Computed values

| Formula | Space group | Functional | Result |
|---|---|---|---|
| Ta2NbSi6 | C222, #21 | MACE-MPA-0 (machine-learned potential) | unit cell volume 261.4 Å³; number of atoms in the cell 18 |
| bcc Ni | - | PBEsol | volume of the conventional unit cell (2 atoms) 20.91 Å³ |
| Yb4YO(BO3)3 | Cm | r2SCAN | volume of the unit cell 451.1 Å³; number of formula units Z 2; volume per atom 12.53 Å³ |
| Zr3O4S2 | Imm2, #44 | r2SCAN | volume of the unit cell (18 atoms) 266.9 Å³; volume per atom 14.83 Å³ |
| antiperovskite Fe3PtN | - | r2SCAN | cell volume (Z = 1) 56.90 Å³ |
| Ni2MgSn | Fm-3m | SevenNet-0 (machine-learned potential) | volume of the conventional unit cell 233.1 Å³; number of formula units Z 4 |
| PdCuP | F-43m | r2SCAN | unit cell volume 174.0 Å³; number of atoms in the cell 12; volume per atom 14.50 Å³ |
| Ta5B6 | Cmmm, #65 | PBEsol | unit cell volume (22 atoms) 231.5 Å³ |